With rVV10, we obtain for rock-salt VO (Fm-3m) (remark: in its own antiferromagnetic order) a magnetic moment per atom of 0.00 μB/atom. Calculations on In4Sb2Se9 (P-3c1) with HSE yield a calculated minimum direct band gap of 1.14 eV, a volumetric mass density of 5.84 g/cc and an energy relative to competing phases of 104 meV/atom. Calculations on ordered PbSnTe0.5S0.5Se (Pm, #6) with r²SCAN yield an E_f of -0.49 eV/atom. With SG4, we obtain for BaAs (P-6m2, #187) a lowest zone-center optical phonon frequency (negative if imaginary) of 81.87 1/cm. Calculations on an I_Se center (next to 2 Cd and 2 Mg) in MgCd2SeTe2 (P1, #1) (1 out of 6) with HSE (remark: doubtful: it includes the strain energy of another functional's geometry) yield a substitutional energy of 1.60 eV. With r2SCAN+rVV10 with HSE06 band edges, we obtain for Dy on Sr's site in SrMg2As2 (P-3m1) (in the growth that favours it most) (remark: further charges may be stable) an E_form at the VBM (q = +1) of -0.91 eV and an E_form at the VBM (q = 0) of 0.91 eV. With r2SCAN+rVV10, we obtain for Ba6TeS5 (C2/m, #12) an RMS atomic displacement (S, a axis, 298 K) of 0.110 Å, a root-mean-square displacement of sulfur atoms along b at 298 K of 0.110 Å and a u_rms of S along c at 298 K of 0.111 Å. Calculations on Ti4Fe3Pt (P4/mmm, #123) with r²SCAN yield an ωp of 4.40 eV, an RMS Fermi velocity of 4.39 ×10⁵ m/s, a ρ·λ of 12.1 ×10⁻¹⁶ Ω m², a minimum plasma frequency of 4.34 eV, a largest principal value of ωp of 4.52 eV and a resistivity × MFP along the best axis of 11.3 ×10⁻¹⁶ Ω m². With r2SCAN with HSE06 band edges, we obtain for a Mg_Sc center in Li2ScIO6 (R3, #146) (remark: further charges may be stable) a 0–0 transition energy for electron capture starting from charge state 0 of 3.31 eV, a dFC (electron capture, initial charge state 0) of 1.33 eV, an average phonon energy ⟨ħω⟩ for electron trapping at a defect of charge 0 of 65 meV, a lower limit on the Huang–Rhys factor for electron capture by a center of charge 0 of 20.5, a classical NMP barrier (e⁻ capture, initial charge state 0) of 0.74 eV and an emission peak energy for radiative electron capture in charge state 0 of 1.98 eV. Calculations on p-type transport in cubic perovskite lanthanum gallium oxide with HSE06 + SOC yield a Seebeck coefficient S at T = 600 K and doping concentration 1e+18 cm⁻³ of 906 uV/K, a Seebeck coefficient S at T = 600 K and doping concentration 1e+19 cm⁻³ of 708 uV/K, a Seebeck coefficient S at T = 600 K and doping concentration 1e+20 cm⁻³ of 509 uV/K and a Seebeck coefficient S at T = 600 K and doping concentration 1e+21 cm⁻³ of 312 uV/K. With GGA-PBEsol, we obtain for Nb5Mo3 (P4/mmm, #123) (P = 5 GPa) a mean atomic volume of 16.2 Å³ per atom. With optB88-vdW, we obtain for Tl2MnCl5Br (I4mm) (remark: doubtful: it includes the strain energy of another functional's geometry) an E_f of -1.18 eV/atom. Calculations on CaScAs (P4/nmm) with r²SCAN yield a calculated energy gap of 0.00 eV. Calculations on CaAgZnAl (F-43m, #216) with r²SCAN yield a calculated energy gap of 0.00 eV. With DD-r2SCANH, we obtain for Cs6OS2 (P-3m1, #164) (P = 0.5 GPa) a strong optical absorption onset E_onset at 10 μm⁻¹ of 4.457 eV, a R(589 nm) of 10.32 %, a 589 nm refractive index of 1.946, an extinction coefficient at 589 nm of 0.000, a 193 nm refractive index of 1.810 and an extinction coefficient at 193 nm of 0.968. Calculations on Rb2Pm2HfSe6 (C2/m) with r2SCAN+rVV10 (remark: 4f levels left out) yield an energy above the convex hull of 19 meV/atom, a volumetric mass density of 5.20 g/cc and a formation energy per atom including spin-orbit coupling of -1.872 eV/atom.